r2SCAN run on rhombohedral CaOsF₆ (R3̄, No. 148) finished: Os-projected spin moment magnitude from a calculation with spin-orbit coupling = 0.96 Bohr magnetons
r²SCAN+U+rVV10 run on tetragonal KTlVCl₄ (I4mm, No. 107) finished: V-projected spin moment magnitude from a calculation with spin-orbit coupling = 2.46 Bohr magnetons
r2SCAN run on monoclinic V₂Pd₈Au (C2/m, No. 12) finished: V-projected spin moment magnitude from a calculation with spin-orbit coupling = 1.52 Bohr magnetons
r2SCAN run on monoclinic Ni₄IrSn (C2/m, No. 12) finished: Ni-projected spin moment magnitude from a calculation with spin-orbit coupling = 0.00 Bohr magnetons, Ir-projected spin moment magnitude from a calculation with spin-orbit coupling = 0.00 Bohr magnetons
r²SCAN+rVV10 run on monoclinic RbAmCl₆ (C2/m, No. 12) finished: Am-projected spin moment magnitude from a calculation with spin-orbit coupling = 4.46 Bohr magnetons
r²SCAN+U run on double perovskite Sr₂NiIrO₆ (P2₁/c, No. 14) finished: Ni-projected spin moment magnitude from a calculation with spin-orbit coupling = 1.70 Bohr magnetons, Ir-projected spin moment magnitude from a calculation with spin-orbit coupling = 1.07 Bohr magnetons, O-projected spin moment magnitude from a calculation with spin-orbit coupling = 0.18 Bohr magnetons
r2SCAN run on MgTiAu6 (C2/m) finished: Ti-projected spin moment magnitude from a calculation with spin-orbit coupling = 0.25 Bohr magnetons
r2SCAN run on triclinic Hg₂RhF₈ (P1̄, No. 2) finished: Rh-projected spin moment magnitude from a calculation with spin-orbit coupling = 0.56 Bohr magnetons, net spin magnetic moment including spin–orbit interaction = 0.99 μB per formula unit
r2SCAN run on monoclinic Li₄PtRhO₆ (C2, No. 5) finished: Rh-projected spin moment magnitude from a calculation with spin-orbit coupling = 0.47 Bohr magnetons
r²SCAN+U+rVV10 run on monoclinic TlAgMoCl₆ (P2₁, No. 4) finished: Ag-projected spin moment magnitude from a calculation with spin-orbit coupling = 0.29 Bohr magnetons, Mo-projected spin moment magnitude from a calculation with spin-orbit coupling = 1.97 Bohr magnetons, net spin magnetic moment including spin–orbit interaction = 2.00 μB per formula unit
r²SCAN+U run on triclinic AcPuO₄(OH)₂ (P1̄, No. 2) finished: Pu-projected spin moment magnitude from a calculation with spin-orbit coupling = 0.95 Bohr magnetons
r2SCAN run on orthorhombic UBN (Cmcm, No. 63) finished: U-projected spin moment magnitude from a calculation with spin-orbit coupling = 1.32 Bohr magnetons
r2SCAN run on monoclinic Am₂O₂(SO₄) (C2/c, No. 15) finished: Am-projected spin moment magnitude from a calculation with spin-orbit coupling = 5.26 Bohr magnetons, net spin magnetic moment including spin–orbit interaction = 11.67 μB per formula unit
r²SCAN+rVV10 run on monoclinic Cu(IO₃)₂ (P2₁/m, No. 11) finished: Cu-projected spin moment magnitude from a calculation with spin-orbit coupling = 0.69 Bohr magnetons, net spin magnetic moment including spin–orbit interaction = 1.00 μB per formula unit
r²SCAN+U run on Rb4SrPu3O12 (Im-3m) finished: Pu-projected spin moment magnitude from a calculation with spin-orbit coupling = 1.77 Bohr magnetons, net spin magnetic moment including spin–orbit interaction = 5.65 μB per formula unit
r²SCAN+U run on orthorhombic Rb₂UBr₅ (Pnma, No. 62) finished: U-projected spin moment magnitude from a calculation with spin-orbit coupling = 2.68 Bohr magnetons, net spin magnetic moment including spin–orbit interaction = 2.90 μB per formula unit